Fe3AlO6 [R3m] by DFT (r2SCAN) -> unit-cell volume (hexagonal axes, 120 atoms) 1236 Å³
Mn2Ni [I4/mmm] by MEAM (force field) (remark: not the ground state) -> unit cell volume 71.93 Å³, number of atoms in the cell 6, volume per atom 11.99 Å³
MgCdSe2 [Pmc2_1] by DFT (PBEsol) -> unit-cell volume (8 atoms) 217.0 Å³
ThAl [Cmcm] by DFT (PBEsol) -> cell volume V (8 atoms) 206.8 Å³, volume per atom 25.85 Å³
Cs2Zr4O9 [R-3m] by r2SCAN+rVV10 -> cell volume (hexagonal axes, 45 atoms) 802.3 Å³, volume per atom 17.83 Å³
tetragonal strontium zirconate [I4/mcm] by rigid-ion Morse (force field) -> volume of the unit cell (Z = 4) 282.4 Å³
CaSc2ZrO6 [R-3] by MACE-MPA-0 (machine-learned potential) -> volume of the conventional unit cell (hexagonal axes) 416.0 Å³, number of atoms in the cell 30
NpIn3 [Pm-3m] by DFT (r2SCAN) -> conventional cell volume 99.16 Å³, number of atoms in the cell 4
BeGeAsP [Cc] by DFT (r2SCAN) -> conventional cell volume 297.3 Å³, number of formula units Z 4
SrRhGe3 [P4/nmm] by DFT (r2SCAN) -> cell volume V (Z = 2) 207.7 Å³
MgTaN2 [R-3m] by DFT (r2SCAN) -> unit cell volume (hexagonal axes, 12 atoms) 124.1 Å³, volume per atom 10.34 Å³
MgCu2 [I4/mmm] by WC -> unit-cell volume 82.15 Å³, number of formula units Z 2, volume per atom 13.69 Å³